## rhombohedral ordered Hg0.25Cd0.75Cl2 (R-3m)
HSE06 results
theoretical direct gap Eg^dir: 3.78 eV
theoretical electronic band gap Eg with SOC included: 3.73 eV
theoretical smallest direct gap including spin–orbit coupling (SOC): 3.73 eV

## tetragonal Ca12Al14O33 (I-4), r2SCAN-optimized structure
evGW0 results
theoretical electronic band gap: 4.3 eV
measured: Ca12Al14O33 (I-43d): band gap 6.5 eV (undoped insulator, to cage conduction band)

## C9H14Cl3HgN (Ama2)
r2SCAN+rVV10 results
nearest-neighbour H–C distance: 1.08 Å
C–C nearest-neighbor distance: 1.39 Å
nearest-neighbour N–C distance: 1.49 Å
nearest-neighbour Hg–Cl distance: 2.41 Å

## rhombohedral YOBr (R-3m)
optPBE-vdW results
volume per atom: 22 Å³/atom

## monoclinic ZrSnS2Se2 (C2/m)
rVV10 results
remark: without LO-TO splitting
highest phonon wavenumber at q = 0 (without LO–TO splitting): 288 cm^-1

## tetragonal Ti8Ga4N (P4/mmm)
r2SCAN results
enthalpy of formation: -0.7 eV per atom

## tetragonal Zn2CoO4 (P4122), 600 K
r2SCAN+U results
frequency at which the normalised accumulated lattice thermal conductivity for 100 nm crystallites reaches 50%: 68 cm^-1
frequency at which the normalised accumulated lattice thermal conductivity for 100 nm crystallites reaches 90%: 150 cm^-1

## rhombohedral NpOCl (R-3m)
r2SCAN+rVV10 results
spacing between the uppermost valence band and the next one of like spin: 0.00 eV

## monoclinic AgTiWO6 (C2/c)
r2SCAN results
enthalpy of formation: -2.1 eV per atom

## corundum-type In2S3, Zn_{In} center, optimal growth conditions for forming the defect
r2SCAN with HSE06 band edges results
defect formation energy at mid-gap: 1.59 eV

## hexagonal TmAgSi (P-62m)
HSE06 results
undoped electrical conductivity over relaxation time along the a axis at 300 K: 24 ×10¹⁸ per Ω m s
undoped electrical conductivity over relaxation time along the a axis at 600 K: 26 ×10¹⁸ per Ω m s
undoped electrical conductivity over relaxation time along the a axis at 900 K: 30 ×10¹⁸ per Ω m s
intrinsic σ/τ along c at 300 K: 77 ×10¹⁸ per Ω m s
intrinsic σ/τ along c at 600 K: 83 ×10¹⁸ per Ω m s
intrinsic σ/τ along c at 900 K: 91 ×10¹⁸ per Ω m s

## orthorhombic ZnNiTiO4 (Imma)
r2SCAN+U shifted to the HSE06 gap results
refractive index na at 589 nm: 2.15
b-axis refractive index at 589 nm: 2.23
refractive index at 589 nm for light polarized along c: 2.32

## theophrastite (Ni(OH)2)
r2SCAN+U+rVV10 results
distance to the convex hull: 0.0 meV/atom
density: 4.07 g/cm³
measured: density 3.97 g/cm³ (β)

## La4CTe2S (P2/m)
r2SCAN+rVV10 results
⟨V_Bader⟩(La): 23.3 Å^3
⟨V_Bader⟩(C): 23.2 Å^3
⟨V_Bader⟩(Te): 40.3 Å^3
⟨V_Bader⟩(S): 28.4 Å^3

## tetragonal Y5Ni2In (I4/mcm)
r2SCAN results
volume per atom: 25 Å³/atom

## Rb2Ni(H2P2O7)2·2H2O (P-1)
HSE06 results
maximum absolute site-projected moment within Ni spheres: 1.75 μB

## monoclinic Nb2Si2O8(SO4) (Cc)
r2SCAN results
largest longitudinal component of the piezoelectric stress tensor in any direction: 0.30 C/m2
maximum d33 over all directions: 2.3 pC/N
largest shear piezoelectric modulus d: 5.4 pC/N
absolute hydrostatic piezoelectric constant dh: 0.9 pC/N
max. longitudinal piezo voltage constant g: 26.4 mV m/N
maximum piezoelectric coupling k² for the thickness mode: 0.6 %

## hexagonal Mn3Al10 (P63/mmc)
r2SCAN results
nearest-neighbour Mn–Al distance: 2.44 Å
Al–Al nearest-neighbor distance: 2.70 Å

## Al-terminated Ta2AlC (0001) (211 MAX structure) with a Pb (111) overlayer
r2SCAN+rVV10 results
separation work: 1.59 J/m2
effective work of adhesion min(W_sep, 2γ_metal): 0.931 J/m2
wetting angle: 0 °
equilibrium interfacial distance d0: 2.64 Å

## tetragonal La2YAg (I4/mmm)
r2SCAN results
enthalpy of formation: -0.1 eV per atom

## rhombohedral ScFeO3 (R-3c)
PBEsol results
remark: doubtful
enthalpy of formation: -2.3 eV per atom

## cubic PdIn2 (Fm-3m)
LDA results
DOS near EF (about ±0.4 eV): 0.384 states/eV per atom

## tetragonal Y2FeGaC (P4/mmm)
r2SCAN results
unscreened free-electron (Drude) plasma energy: 3.04 eV
lowest plasmon energy ħω_pl: 14.58 eV
solar absorptivity of the opaque material: 48 %
daylight transmittance of a 10 nm film: 25 %
mean ε2 over 800–2500 nm (interband only, no Drude term): 25

## Zr6OS (R-3)
r2SCAN results
unscreened free-electron (Drude) plasma energy: 2.22 eV
lowest principal unscreened plasma frequency: 2.13 eV
lowest plasmon energy ħω_pl: 15.55 eV
solar absorptivity of the opaque material: 45 %
daylight transmittance of a 10 nm film: 21 %
hyperbolic spectral bandwidth Δ(ħω): 0.00 eV

## Ca2YSbO6 (Pc)
r2SCAN results
electron effective mass mn* (density of states): 0.52 m₀
conduction band effective density of states Nc at 300 K: 9.3e+18 cm⁻³
energy separation to the next conduction band: 0.12 eV
hole eff. mass: 5.0 m₀
DOS effective mass m*_DOS (holes): 6.6 m₀
effective valence band density of states (300 K): 4.3e+20 cm⁻³

## trigonal KCoTeO6 (P312)
r2SCAN+U results
principal component of the electric field gradient at the potassium site: -2.26 ×10²¹ V/m²
EFG asymmetry parameter η at the K site: 0.00
abs(CQ) for K: 3.29 MHz
highest ν_NQR(K): 1.64 MHz
principal component of the electric field gradient at the cobalt site: -15.7 ×10²¹ V/m²
EFG asymmetry parameter η at the Co site: 0.00

## K2CoF4 (C2/m), at 300 K
r2SCAN+U results
third-order force as a percentage of the second-order force for classical thermal displacements: 27
four-phonon scattering as a percentage of all scattering of heat-carrying phonons: 20
100 × κC/(κP + κC): 17

## orthorhombic Nb12RuAu3 (Pmmm)
r2SCAN results
electron occupation of the 4d subshell per niobium atom: 4.3
band center ε_4d − EF of occupied Nb states: -2.10 eV
electron occupation of the 4d subshell per ruthenium atom: 7.2
band center ε_4d − EF of occupied Ru states: -2.77 eV
electron occupation of the 5d subshell per gold atom: 9.4
band center ε_5d − EF of occupied Au states: -5.74 eV

## tetragonal YPt3Ge (P4mm)
PBEsol results
theoretical electronic band gap: 0.0 eV

## monoclinic CoV2S6 (C2/m), at the lattice parameters of MnV2S6
rVV10 results
magnetic moment per atom: 0.1 μ_B/atom

## monoclinic ordered In0.5Al0.5Se (C2/c)
PBEsol results
remark: without LO-TO splitting
highest phonon wavenumber at q = 0 (without LO–TO splitting): 404 cm^-1

## tetragonal YNbS4 (I41/a)
HSE06 results
theoretical min. direct gap: 1.707 eV